Calculated properties

We ran r2SCAN on La0.31Al0.3Zr0.3Nb0.09O1.74 glass (remark: a learned potential made the glass) and found that its ε(0) is 18.987.
When AlZrScOxNy glass (Al:Zr:Sc = 54:24:22, O:N = 77:23) is calculated with r2SCAN (remark: a learned potential made the glass), the ε(0) is 17.015.
When Zn0.38Ga0.37In0.25O1.31 glass is calculated with r2SCAN (remark: a learned potential made the glass), the ε(0) is 13.189.
We ran r2SCAN on B0.55Si0.45O1.725 glass (remark: a learned potential made the glass) and found that its ε(0) is 3.580.
We ran r2SCAN on amorphous Ta52Ti28Nb20 oxide (remark: a learned potential made the glass) and found that its ε(0) is 21.877.
When SiBOxNy glass (Si:B = 60:40, O:N = 61:39) is calculated with r2SCAN (remark: a learned potential made the glass), the ε(0) is 4.877.
When amorphous Si58Ba26Zr16 oxide is calculated with r2SCAN (remark: a learned potential made the glass), the ε(0) is 9.663.
When Hf0.62Ti0.27Zr0.11O2 glass is calculated with r2SCAN (remark: a learned potential made the glass), the ε(0) is 21.513.
We ran r2SCAN on Si0.6Li0.2P0.2O1.8 glass (remark: a learned potential made the glass) and found that its ε(0) is 4.66.
When Al0.5Y0.39Hf0.11O1.555 glass is calculated with r2SCAN (remark: a learned potential made the glass), the ε(0) is 14.421.
We ran r2SCAN on Si0.48Ge0.2Al0.17Ca0.15O1.765 glass (remark: a learned potential made the glass) and found that its ε(0) is 6.621.
We ran r2SCAN on amorphous Zn76Mg24 oxide (remark: a learned potential made the glass) and found that its ε(0) is 11.465.
We ran r2SCAN on Zr0.51Nb0.49O2.245 glass (remark: a learned potential made the glass) and found that its ε(0) is 23.131.
We ran r2SCAN on La0.5Si0.5O1.75 glass (remark: a learned potential made the glass) and found that its ε(0) is 14.9.
We ran r2SCAN on amorphous As14Si6Se59S21 (remark: a learned potential made the glass) and found that its ε(0) is 7.46.
When Al0.57Zn0.37Si0.06O1.345 glass is calculated with r2SCAN (remark: a learned potential made the glass), the ε(0) is 9.465.